Computed values

crystal, space group, theory, result
LaY2InC, P4/mmm, r2SCAN, solar absorptance of an opaque sample 52 %; visible light transmittance of a 10 nm film 26 %; bandwidth of hyperbolic dispersion 0.00 eV; avg. Im ε_inter for λ from 800 to 2500 nm 18
Bi2Sc2Na2O, I4/mmm, r2SCAN, solar absorptance of an opaque sample 66 %; visible light transmittance of a 10 nm film 50 %; bandwidth of hyperbolic dispersion 0.00 eV; avg. Im ε_inter for λ from 800 to 2500 nm 8.5
rhombohedral chromium sesquiselenide, R-3, r2SCAN, solar absorptance of an opaque sample 63 %; visible light transmittance of a 10 nm film 38 %; bandwidth of hyperbolic dispersion 0.00 eV; avg. Im ε_inter for λ from 800 to 2500 nm 10
Sn2ZnBa2, C2/m, r2SCAN, solar absorptance of an opaque sample 50 %; visible light transmittance of a 10 nm film 19 %; bandwidth of hyperbolic dispersion 0.00 eV; avg. Im ε_inter for λ from 800 to 2500 nm 15
Y3LaP4, Cmmm, r2SCAN, solar absorptance of an opaque sample 64 %; visible light transmittance of a 10 nm film 44 %; bandwidth of hyperbolic dispersion 0.00 eV; avg. Im ε_inter for λ from 800 to 2500 nm 7.6
Mg2Sr3Sb4, C2/m, r2SCAN+rVV10, solar absorptance of an opaque sample 68 %; visible light transmittance of a 10 nm film 46 %; bandwidth of hyperbolic dispersion 0.09 eV; avg. Im ε_inter for λ from 800 to 2500 nm 1.1
NiZr2Se4, Cm, r2SCAN, solar absorptance of an opaque sample 60 %; visible light transmittance of a 10 nm film 40 %; bandwidth of hyperbolic dispersion 0.00 eV; avg. Im ε_inter for λ from 800 to 2500 nm 13
Ba2SiN2, Cmce, r2SCAN, solar absorptance of an opaque sample 73 %; visible light transmittance of a 10 nm film 65 %; bandwidth of hyperbolic dispersion 0.52 eV; avg. Im ε_inter for λ from 800 to 2500 nm 4.8
AlCr5, Cmmm, r2SCAN, solar absorptance of an opaque sample 46 %; visible light transmittance of a 10 nm film 21 %; bandwidth of hyperbolic dispersion 0.00 eV; avg. Im ε_inter for λ from 800 to 2500 nm 23
Cr4FeNiS8, F-43m, r2SCAN, solar absorptance of an opaque sample 67 %; visible light transmittance of a 10 nm film 49 %; avg. Im ε_inter for λ from 800 to 2500 nm 12
Ag5ScSe4, C2/m, r2SCAN, solar absorptance of an opaque sample 63 %; visible light transmittance of a 10 nm film 37 %; bandwidth of hyperbolic dispersion 0.00 eV; avg. Im ε_inter for λ from 800 to 2500 nm 6.2